Task: estimate the PBEsol result for TaHf₂C₃ (P3̄m1).
Answer: min. optical phonon freq. at Γ (imag. as negative) 107.2 cm⁻¹, orientation-averaged linear thermal expansion coefficient α_L(300 K) 5.235 ppm/°C, in-plane (⊥ c) coefficient of linear thermal expansion at room temperature 5.350 ppm/°C, linear expansion coefficient α_∥c at room temperature 5.004 ppm/°C, mode-averaged Grüneisen parameter at room temperature 1.694 and isobaric heat capacity at room temperature 113.16 J/(mol K)

Task: estimate the PET-OMAD-S (machine-learned potential) result for AlGaInSb₃ (Imm2).
Answer: min. optical phonon freq. at Γ (imag. as negative) 43.49 cm⁻¹, orientation-averaged linear thermal expansion coefficient α_L(300 K) 3.857 ppm/°C, mode-averaged Grüneisen parameter at room temperature 0.418, isobaric heat capacity at room temperature 141.96 J/(mol K) and entropy at 298.15 K 236.52 J/(mol K)

Task: estimate the PBEsol result for SnSiO₄ (I4₁/a).
Answer: min. optical phonon freq. at Γ (imag. as negative) 156.8 cm⁻¹, orientation-averaged linear thermal expansion coefficient α_L(300 K) 6.533 ppm/°C, mode-averaged Grüneisen parameter at room temperature 1.317, isobaric heat capacity at room temperature 102.30 J/(mol K) and entropy at 298.15 K 87.54 J/(mol K)

Experimentally, Li2S (Fm-3m) at ambient pressure has a standard entropy of 15 cal/(mol K) (298 K).
Task: estimate the PET-OMAD-S (machine-learned potential) result for antifluorite Li2S (Fm-3m) (at 5 GPa).
Answer: min. optical phonon freq. at Γ (imag. as negative) 401.7 cm⁻¹, orientation-averaged linear thermal expansion coefficient α_L(300 K) 14.81 ppm/°C, mode-averaged Grüneisen parameter at room temperature 1.113, isobaric heat capacity at room temperature 60.15 J/(mol K) and entropy at 298.15 K 51.96 J/(mol K)

Task: estimate the PET-OMAD-S (machine-learned potential) result for MgSiSe₃ (R3̄).
Answer: min. optical phonon freq. at Γ (imag. as negative) 100.3 cm⁻¹, orientation-averaged linear thermal expansion coefficient α_L(300 K) 12.78 ppm/°C, mode-averaged Grüneisen parameter at room temperature 1.402, isobaric heat capacity at room temperature 116.95 J/(mol K) and entropy at 298.15 K 155.70 J/(mol K)

In the lab, CdGa2S4 (I-4) shows a heat capacity of 162 J/(mol K) (300 K) and a standard entropy of 226.1 J/(mol K) (298 K, heat capacity integration).
Q: What does PBEsol give for defect chalcopyrite CdGa2S4 (I-4)?
A: The min. optical phonon freq. at Γ (imag. as negative) is 81.33 cm⁻¹, the orientation-averaged linear thermal expansion coefficient α_L(300 K) is 7.893 ppm/°C, the mode-averaged Grüneisen parameter at room temperature is 0.579, the isobaric heat capacity at room temperature is 157.85 J/(mol K) and the entropy at 298.15 K is 213.43 J/(mol K).

Task: estimate the PET-OMAD-S (machine-learned potential) result for fluorite-type platinum dialuminide (PtAl2).
Answer: min. optical phonon freq. at Γ (imag. as negative) 239.5 cm⁻¹, orientation-averaged linear thermal expansion coefficient α_L(300 K) 7.957 ppm/°C, mode-averaged Grüneisen parameter at room temperature 1.443, isobaric heat capacity at room temperature 68.64 J/(mol K) and entropy at 298.15 K 86.52 J/(mol K)

Task: estimate the PBEsol result for defect chalcopyrite In₂HgTe₄.
Answer: min. optical phonon freq. at Γ (imag. as negative) 38.62 cm⁻¹, orientation-averaged linear thermal expansion coefficient α_L(300 K) 9.660 ppm/°C, mode-averaged Grüneisen parameter at room temperature 0.649, isobaric heat capacity at room temperature 171.57 J/(mol K) and entropy at 298.15 K 341.39 J/(mol K)

Q: What does PBEsol give for Al₂IrRh (P4/mmm)?
A: The min. optical phonon freq. at Γ (imag. as negative) is 124.7 cm⁻¹, the orientation-averaged linear thermal expansion coefficient α_L(300 K) is 8.198 ppm/°C, the mode-averaged Grüneisen parameter at room temperature is 2.018, the isobaric heat capacity at room temperature is 90.88 J/(mol K) and the entropy at 298.15 K is 104.48 J/(mol K).

Q: What does PBEsol give for TiRu₂Nb (Fm3̄m)?
A: The min. optical phonon freq. at Γ (imag. as negative) is 179.0 cm⁻¹, the orientation-averaged linear thermal expansion coefficient α_L(300 K) is 7.590 ppm/°C, the mode-averaged Grüneisen parameter at room temperature is 2.075, the isobaric heat capacity at room temperature is 97.56 J/(mol K) and the entropy at 298.15 K is 129.12 J/(mol K).

Task: estimate the PBEsol result for CuMo₃ (Pm3̄m).
Answer: min. optical phonon freq. at Γ (imag. as negative) 194.8 cm⁻¹, orientation-averaged linear thermal expansion coefficient α_L(300 K) 7.023 ppm/°C, mode-averaged Grüneisen parameter at room temperature 1.920, isobaric heat capacity at room temperature 96.12 J/(mol K) and entropy at 298.15 K 122.64 J/(mol K)

In experiments on Cr3Si (Pm-3n), the linear thermal expansion coefficient is 10.5 10⁻⁶/K (293 to 1343 K), the heat capacity is 19.3 cal/(mol K) (298 K) and the standard entropy is 20.96 cal/(mol K) (298 K).
Task: estimate the PBEsol result for trichromium silicide (Cr₃Si) (Pm3̄n).
Answer: min. optical phonon freq. at Γ (imag. as negative) 216.7 cm⁻¹, orientation-averaged linear thermal expansion coefficient α_L(300 K) 6.325 ppm/°C, mode-averaged Grüneisen parameter at room temperature 1.592, isobaric heat capacity at room temperature 86.56 J/(mol K) and entropy at 298.15 K 78.52 J/(mol K)

In the lab, OsP2 (Pnnm) shows a heat capacity of 71.14 J/(mol K) (orthorhombic, 298 K) and a standard entropy of 84 J/(mol K) (298 K).
Q: What does LDA give for marcasite-type osmium diphosphide (OsP2)?
A: The min. optical phonon freq. at Γ (imag. as negative) is 157.1 cm⁻¹, the orientation-averaged linear thermal expansion coefficient α_L(300 K) is 4.265 ppm/°C, the mode-averaged Grüneisen parameter at room temperature is 1.243, the isobaric heat capacity at room temperature is 61.98 J/(mol K) and the entropy at 298.15 K is 60.84 J/(mol K).

Q: What does PET-OMAD-S (machine-learned potential) give for NiHfGe (F4̄3m)?
A: The min. optical phonon freq. at Γ (imag. as negative) is 193.3 cm⁻¹, the orientation-averaged linear thermal expansion coefficient α_L(300 K) is 7.775 ppm/°C, the mode-averaged Grüneisen parameter at room temperature is 1.428, the isobaric heat capacity at room temperature is 70.77 J/(mol K) and the entropy at 298.15 K is 94.68 J/(mol K).

In experiments on Lu (hcp, P63/mmc) at ambient pressure, the Grüneisen parameter is 1.15, the heat capacity is 27.1 J/(mol K) (293 K) and the standard entropy is 50.97 J/(mol K) (298 K). In experiments on Lu (hexagonal, P63/mmc) at ambient pressure, the linear thermal expansion coefficient is 9.9 10⁻⁶/K.
Q: What does PET-OMAD-S (machine-learned potential) give for hcp lutecium (Lu) (1 GPa)?
A: The min. optical phonon freq. at Γ (imag. as negative) is 66.45 cm⁻¹, the orientation-averaged linear thermal expansion coefficient α_L(300 K) is 9.135 ppm/°C, the mode-averaged Grüneisen parameter at room temperature is 0.910, the isobaric heat capacity at room temperature is 24.76 J/(mol K) and the entropy at 298.15 K is 48.80 J/(mol K).

Task: estimate the PBEsol result for Al₃PSb₂ (Imm2).
Answer: min. optical phonon freq. at Γ (imag. as negative) 61.62 cm⁻¹, orientation-averaged linear thermal expansion coefficient α_L(300 K) 3.633 ppm/°C, mode-averaged Grüneisen parameter at room temperature 0.481, isobaric heat capacity at room temperature 133.26 J/(mol K) and entropy at 298.15 K 176.64 J/(mol K)

Task: estimate the PET-OMAD-S (machine-learned potential) result for GaScN₂ (R3̄m).
Answer: min. optical phonon freq. at Γ (imag. as negative) 147.0 cm⁻¹, orientation-averaged linear thermal expansion coefficient α_L(300 K) 9.118 ppm/°C, in-plane (⊥ c) coefficient of linear thermal expansion at room temperature 9.956 ppm/°C, linear expansion coefficient α_∥c at room temperature 7.443 ppm/°C, mode-averaged Grüneisen parameter at room temperature 1.903 and isobaric heat capacity at room temperature 78.88 J/(mol K)

Q: What does PBEsol give for AlAg₂Y (Fm3̄m)?
A: The min. optical phonon freq. at Γ (imag. as negative) is 91.71 cm⁻¹, the orientation-averaged linear thermal expansion coefficient α_L(300 K) is 16.45 ppm/°C, the mode-averaged Grüneisen parameter at room temperature is 2.227, the isobaric heat capacity at room temperature is 100.24 J/(mol K) and the entropy at 298.15 K is 167.08 J/(mol K).

Q: What does PET-OMAD-S (machine-learned potential) give for CuPt-ordered In₂PAs?
A: The min. optical phonon freq. at Γ (imag. as negative) is 46.45 cm⁻¹, the orientation-averaged linear thermal expansion coefficient α_L(300 K) is 5.483 ppm/°C, the mode-averaged Grüneisen parameter at room temperature is 0.670, the isobaric heat capacity at room temperature is 93.24 J/(mol K) and the entropy at 298.15 K is 141.76 J/(mol K).

Task: estimate the PBEsol result for MgPdBi (F-43m).
Answer: min. optical phonon freq. at Γ (imag. as negative) 133.7 cm⁻¹, orientation-averaged linear thermal expansion coefficient α_L(300 K) 13.02 ppm/°C, mode-averaged Grüneisen parameter at room temperature 1.723, isobaric heat capacity at room temperature 74.19 J/(mol K) and entropy at 298.15 K 119.13 J/(mol K)

Q: What does PBEsol give for CuAu-type GaInAs₂?
A: The min. optical phonon freq. at Γ (imag. as negative) is 57.35 cm⁻¹, the orientation-averaged linear thermal expansion coefficient α_L(300 K) is 5.683 ppm/°C, the mode-averaged Grüneisen parameter at room temperature is 0.676, the isobaric heat capacity at room temperature is 94.60 J/(mol K) and the entropy at 298.15 K is 145.64 J/(mol K).

Q: What does PBEsol give for NbRu2Al (Fm-3m)?
A: The min. optical phonon freq. at Γ (imag. as negative) is 203.2 cm⁻¹, the orientation-averaged linear thermal expansion coefficient α_L(300 K) is 6.070 ppm/°C, the mode-averaged Grüneisen parameter at room temperature is 1.748, the isobaric heat capacity at room temperature is 91.32 J/(mol K) and the entropy at 298.15 K is 103.16 J/(mol K).

Q: What does PBEsol give for L21 AlFe₂Nb?
A: The min. optical phonon freq. at Γ (imag. as negative) is 235.5 cm⁻¹, the orientation-averaged linear thermal expansion coefficient α_L(300 K) is 6.649 ppm/°C, the mode-averaged Grüneisen parameter at room temperature is 1.577, the isobaric heat capacity at room temperature is 88.36 J/(mol K) and the entropy at 298.15 K is 89.60 J/(mol K).

Task: estimate the PET-OMAD-S (machine-learned potential) result for Pd2In3 (P-3m1).
Answer: min. optical phonon freq. at Γ (imag. as negative) 87.39 cm⁻¹, orientation-averaged linear thermal expansion coefficient α_L(300 K) 15.30 ppm/°C, in-plane (⊥ c) coefficient of linear thermal expansion at room temperature 17.14 ppm/°C, linear expansion coefficient α_∥c at room temperature 11.63 ppm/°C, mode-averaged Grüneisen parameter at room temperature 2.258 and isobaric heat capacity at room temperature 124.95 J/(mol K)